Calculated properties

LaZrSn (#139)
functional: r2SCAN meta-GGA
La magnetic moment: 0.29 Bohr magnetons
Zr magnetic moment: 0.71 Bohr magnetons
Sn magnetic moment: -0.06 Bohr magnetons

NaNp₂Cl₈ (#2)
functional: r2SCAN+rVV10
Np magnetic moment: 3.23 Bohr magnetons

Cs₂Pd₂RhS₄ (#69)
functional: r2SCAN+rVV10
Pd magnetic moment: 0.05 Bohr magnetons
Rh magnetic moment: 0.65 Bohr magnetons
S magnetic moment: 0.03 Bohr magnetons

Cs₂UTe₃O₁₂ (#166)
functional: r2SCAN meta-GGA
U magnetic moment: 0.94 Bohr magnetons

K3Tl3CoO8 (R-3m)
functional: r2SCAN meta-GGA
Co magnetic moment: 0.92 Bohr magnetons

Fe3Pt (Cmcm)
functional: r2SCAN meta-GGA
Pt magnetic moment: 0.51 Bohr magnetons
expt.: Fe3Pt (Cu3Au type, Pm-3m): ordered moment = 0.5 μB (for Pt, 4.2 K, atomically ordered)

Ba₅Cu (#8)
functional: r2SCAN meta-GGA
Cu magnetic moment: 0.10 Bohr magnetons

Y₂Sc₂Ge₂N (#139)
functional: r2SCAN meta-GGA
Y magnetic moment: 0.09 Bohr magnetons
Sc magnetic moment: 0.07 Bohr magnetons

EuZr4S8 (R-3m)
functional: r2SCAN meta-GGA
Eu magnetic moment: 6.69 Bohr magnetons

CrC₃N₃H₆S₆ (#148)
functional: r2SCAN+rVV10
Cr magnetic moment: 2.71 Bohr magnetons

Rb₂Cu₃FeF₁₂ (#12)
functional: r2SCAN+U
Fe magnetic moment: 4.02 Bohr magnetons

CaLaFeMoO₆ (#7)
functional: r2SCAN+U
Fe magnetic moment: 3.94 Bohr magnetons
Mo magnetic moment: -0.99 Bohr magnetons